Calculated properties

Compound  Symmetry  Functional  Net moment [μB/formula unit]
CaOsSi₃  I4mm  r²SCAN  0.00